First-principles data

* triclinic C$_{12}$H$_{10}$I$_3$N$_2$Sb [P$\bar{1}$]: r2SCAN+rVV10 DOS effective mass m$_d$* of the conduction band 6.6 m_0, N$_c$ at 300 K 4.2e+20 per cm³, energy distance from the lowest conduction band to the next 0.01 eV, valence-band hole effective mass 5.9 m_0, m*$_{DOS}$,h 5.7 m_0, effective valence band density of states (300 K) 3.4e+20 per cm³
* trigonal CsInVBr$_6$ [P312]: r2SCAN+U+rVV10 DOS effective mass m$_d$* of the conduction band 0.88 m_0, N$_c$ at 300 K 2.1e+19 per cm³, E(next same-spin CB) − E(lowest CB) 0.16 eV, valence-band hole effective mass 20 m_0, m*$_{DOS}$,h 15 m_0, effective valence band density of states (300 K) 1.4e+21 per cm³
* tetragonal B$_2$AsP [P$\bar{4}$m2]: DFT (r2SCAN) DOS effective mass m$_d$* of the conduction band 1.1 m_0, N$_c$ at 300 K 2.9e+19 per cm³, energy distance from the lowest conduction band to the next 0.20 eV, valence-band hole effective mass 0.31 m_0, m*$_{DOS}$,h 0.70 m_0, effective valence band density of states (300 K) 1.5e+19 per cm³
* Rb4EuBr6 [R-3c]: r2SCAN+rVV10 DOS effective mass m$_d$* of the conduction band 0.25 m_0, N$_c$ at 300 K 3e+18 per cm³, E(next same-spin CB) − E(lowest CB) 0.78 eV, energy separation to the opposite-spin conduction band minimum 0.06 eV, m*$_{DOS}$,h 41 m_0, effective valence band density of states (300 K) 6.7e+21 per cm³
* cubic Ra$_2$CrNpO$_6$ [Fm$\bar{3}$m]: r2SCAN+U DOS effective mass m$_d$* of the conduction band 29 m_0, N$_c$ at 300 K 4e+21 per cm³, E(next same-spin CB) − E(lowest CB) 0.04 eV, valence-band hole effective mass 38 m_0, m*$_{DOS}$,h 20 m_0, effective valence band density of states (300 K) 2.2e+21 per cm³
* tetragonal Rb$_2$TlRuCl$_6$ [I4/m]: r2SCAN+rVV10 DOS effective mass m$_d$* of the conduction band 4.2 m_0, N$_c$ at 300 K 2.1e+20 per cm³, E(next same-spin CB) − E(lowest CB) 1.00 eV, valence-band hole effective mass 6.2 m_0, m*$_{DOS}$,h 6.1 m_0, effective valence band density of states (300 K) 3.7e+20 per cm³
* monoclinic Cs$_2$LiNiF$_6$ [C2/m]: r2SCAN+U DOS effective mass m$_d$* of the conduction band 12 m_0, N$_c$ at 300 K 1.1e+21 per cm³, energy separation to the opposite-spin conduction band minimum 1.39 eV, valence-band hole effective mass 24 m_0, m*$_{DOS}$,h 11 m_0, effective valence band density of states (300 K) 9.2e+20 per cm³
* monoclinic Rb$_4$Pb$_9$ [P2$_1$/m]: DFT (r2SCAN) DOS effective mass m$_d$* of the conduction band 1.6 m_0, N$_c$ at 300 K 5e+19 per cm³, energy distance from the lowest conduction band to the next 0.00 eV, valence-band hole effective mass 0.52 m_0, m*$_{DOS}$,h 0.88 m_0, effective valence band density of states (300 K) 2.1e+19 per cm³
* monoclinic LiBa$_2$GaSe$_4$ [P2$_1$/m]: r2SCAN+rVV10 DOS effective mass m$_d$* of the conduction band 0.46 m_0, N$_c$ at 300 K 7.9e+18 per cm³, energy distance from the lowest conduction band to the next 0.17 eV, valence-band hole effective mass 0.65 m_0, m*$_{DOS}$,h 1.2 m_0, effective valence band density of states (300 K) 3.4e+19 per cm³
* triclinic C$_{21}$H$_{14}$N$_2$O$_2$ [P$\bar{1}$]: r2SCAN+rVV10 DOS effective mass m$_d$* of the conduction band 4.9 m_0, N$_c$ at 300 K 2.7e+20 per cm³, energy distance from the lowest conduction band to the next 0.01 eV, valence-band hole effective mass 4.3 m_0, m*$_{DOS}$,h 3.6 m_0, effective valence band density of states (300 K) 1.7e+20 per cm³
* rhombohedral ordered Cs$_{0.5}$Rb$_{0.5}$BH$_4$ [R$\bar{3}$m]: DFT (r2SCAN) DOS effective mass m$_d$* of the conduction band 1.3 m_0, N$_c$ at 300 K 3.9e+19 per cm³, energy distance from the lowest conduction band to the next 1.61 eV, valence-band hole effective mass 4.8 m_0, m*$_{DOS}$,h 7.2 m_0, effective valence band density of states (300 K) 4.9e+20 per cm³
* monoclinic K$_3$BrF$_6$ [P2$_1$/c]: DFT (r2SCAN) DOS effective mass m$_d$* of the conduction band 23 m_0, N$_c$ at 300 K 2.8e+21 per cm³, energy distance from the lowest conduction band to the next 0.00 eV, valence-band hole effective mass 44 m_0, m*$_{DOS}$,h 23 m_0, effective valence band density of states (300 K) 2.7e+21 per cm³
* monoclinic Co$_4$(C$_2$O$_4$)(PO$_4$)$_2$·2H$_2$O [P2$_1$/c]: r2SCAN+U+rVV10 DOS effective mass m$_d$* of the conduction band 9.7 m_0, N$_c$ at 300 K 7.6e+20 per cm³, E(next same-spin CB) − E(lowest CB) 0.00 eV, valence-band hole effective mass 11 m_0, m*$_{DOS}$,h 9.7 m_0, effective valence band density of states (300 K) 7.6e+20 per cm³
* AmV(PO4)2 [C2/m]: r2SCAN+U DOS effective mass m$_d$* of the conduction band 16 m_0, N$_c$ at 300 K 1.7e+21 per cm³, E(next same-spin CB) − E(lowest CB) 1.09 eV, valence-band hole effective mass 15 m_0, m*$_{DOS}$,h 12 m_0, effective valence band density of states (300 K) 1e+21 per cm³
* tetragonal Rb$_2$WI$_2$Cl$_4$ [I4/mmm]: r2SCAN+U+rVV10 DOS effective mass m$_d$* of the conduction band 3.5 m_0, N$_c$ at 300 K 1.7e+20 per cm³, E(next same-spin CB) − E(lowest CB) 0.95 eV, valence-band hole effective mass 2.1 m_0, m*$_{DOS}$,h 3.3 m_0, effective valence band density of states (300 K) 1.5e+20 per cm³
* tetragonal Sr$_2$GdRuO$_6$ [I4/m]: DFT (r2SCAN) DOS effective mass m$_d$* of the conduction band 1.7 m_0, N$_c$ at 300 K 5.4e+19 per cm³, E(next same-spin CB) − E(lowest CB) 0.41 eV, valence-band hole effective mass 4.5 m_0, m*$_{DOS}$,h 8.1 m_0, effective valence band density of states (300 K) 5.8e+20 per cm³
* monoclinic Na$_4$CmO$_4$ [C2/m]: DFT (r2SCAN) DOS effective mass m$_d$* of the conduction band 6.6 m_0, N$_c$ at 300 K 4.2e+20 per cm³, E(next same-spin CB) − E(lowest CB) 1.28 eV, valence-band hole effective mass 3.8 m_0, m*$_{DOS}$,h 7.4 m_0, effective valence band density of states (300 K) 5.1e+20 per cm³
* triclinic Sr$_3$MoO$_6$ [P1]: DFT (r2SCAN) DOS effective mass m$_d$* of the conduction band 2.5 m_0, N$_c$ at 300 K 1e+20 per cm³, energy distance from the lowest conduction band to the next 0.05 eV, m*$_{DOS}$,h 12 m_0, effective valence band density of states (300 K) 1.1e+21 per cm³, energy offset between the first and second valence bands 0.06 eV
* tetragonal LiGa$_4$I$_5$ [I4]: r2SCAN+rVV10 DOS effective mass m$_d$* of the conduction band 0.85 m_0, N$_c$ at 300 K 2e+19 per cm³, energy distance from the lowest conduction band to the next 0.48 eV, valence-band hole effective mass 0.50 m_0, m*$_{DOS}$,h 2.1 m_0, effective valence band density of states (300 K) 7.5e+19 per cm³
* monoclinic FrGdW$_2$O$_8$ [C2/c]: r2SCAN+U DOS effective mass m$_d$* of the conduction band 5.7 m_0, N$_c$ at 300 K 3.4e+20 per cm³, E(next same-spin CB) − E(lowest CB) 0.10 eV, valence-band hole effective mass 2.2 m_0, m*$_{DOS}$,h 2.3 m_0, effective valence band density of states (300 K) 8.9e+19 per cm³
* LiBiZnF6 [P-31c]: DFT (r2SCAN) DOS effective mass m$_d$* of the conduction band 0.75 m_0, N$_c$ at 300 K 1.6e+19 per cm³, energy distance from the lowest conduction band to the next 0.84 eV, valence-band hole effective mass 1.3 m_0, m*$_{DOS}$,h 2.1 m_0, effective valence band density of states (300 K) 7.4e+19 per cm³
* triclinic SiO$_2$ (silicon(IV) oxide) [P1]: DFT (r2SCAN) DOS effective mass m$_d$* of the conduction band 0.55 m_0, N$_c$ at 300 K 1e+19 per cm³, energy distance from the lowest conduction band to the next 0.41 eV, valence-band hole effective mass 8.9 m_0, m*$_{DOS}$,h 8.6 m_0, effective valence band density of states (300 K) 6.3e+20 per cm³
* MnAlSi [I4mm]: DFT (r2SCAN) DOS effective mass m$_d$* of the conduction band 4.5 m_0, N$_c$ at 300 K 2.4e+20 per cm³, energy distance from the lowest conduction band to the next 0.85 eV, valence-band hole effective mass 1.3 m_0, m*$_{DOS}$,h 3.2 m_0, effective valence band density of states (300 K) 1.5e+20 per cm³
* orthorhombic CsLi$_3$Y$_2$S$_5$ [Cmcm]: DFT (r2SCAN) DOS effective mass m$_d$* of the conduction band 1.3 m_0, N$_c$ at 300 K 3.9e+19 per cm³, energy distance from the lowest conduction band to the next 0.00 eV, valence-band hole effective mass 1.1 m_0, m*$_{DOS}$,h 1.7 m_0, effective valence band density of states (300 K) 5.4e+19 per cm³